- Sr2AgP in R-3m, #166: r2SCAN+rVV10 distance to the next valence band 0.00 eV
- C19H13BrOS in P-1, #2: r2SCAN+rVV10 distance to the next valence band 0.09 eV
- Y6SeO12 in R-3, #148: r2SCAN meta-GGA distance to the next valence band 0.00 eV
- Er2Ti2O5S2 in I4/mmm, #139: r2SCAN meta-GGA distance to the next valence band 0.00 eV
- lutetium orthosilicate in P21/c, #14: r2SCAN meta-GGA distance to the next valence band 0.00 eV
- Cs2TmLuO4 in P-3m1: r2SCAN meta-GGA distance to the next valence band 0.00 eV
- YSbO2S in P21/m, #11: r2SCAN meta-GGA distance to the next valence band 0.62 eV
- Ba3Lu2O5Se in P4/mmm, #123: r2SCAN meta-GGA distance to the next valence band 0.00 eV
- Zn2GeTe4 in I-42m, #121: r2SCAN+rVV10 distance to the next valence band 0.00 eV
- Ba2HoPaO6 in Fm-3m, #225: r2SCAN meta-GGA distance to the next valence band 0.00 eV
- Ba2NbO3N in Immm, #71: r2SCAN meta-GGA distance to the next valence band 0.81 eV
- C10H10FN2O2V in C2/c, #15: r2SCAN+rVV10 distance to the next valence band 0.00 eV